Simulation summary

ScTi$_2$FeO$_6$ (space group R3) by revTPSS (remark: another spin order may be lower) -> net magnetic moment 3.00 μB/formula unit
NaPd2Te3 (space group R3m) by r²SCAN -> net magnetic moment 0.00 μB/formula unit
Be$_4$HfN$_4$ (space group I4/m) by r²SCAN -> net magnetic moment 0.00 μB/formula unit
SmBi3O6 (space group R-3) by r²SCAN (remark: 4f moments left out) -> net magnetic moment 0.00 μB/formula unit
Y$_2$AuGa$_3$ (space group Cm) by r²SCAN -> net magnetic moment 0.43 μB/formula unit
IrTeF$_7$ (space group P1) by r2SCAN+rVV10 -> net magnetic moment 0.00 μB/formula unit
Na$_3$CaTbMo$_4$O$_{16}$ (space group P-1) by r²SCAN (remark: 4f moments left out) -> net magnetic moment 0.00 μB/formula unit
Cr$_2$AlN (space group P6$_3$/mmc) by r²SCAN (remark: another spin order may be lower) -> net magnetic moment 4.52 μB/formula unit
dicalcium silicide (space group Fm-3m) by HSE06 -> net magnetic moment 0.00 μB/formula unit
KFeOS (space group Cmcm) by r²SCAN -> net magnetic moment 0.00 μB/formula unit
FeRu (space group P6$_3$/mmc) by r²SCAN -> net magnetic moment 0.00 μB/formula unit
ZnTiN2 (space group P-4m2) by r²SCAN -> net magnetic moment 0.00 μB/formula unit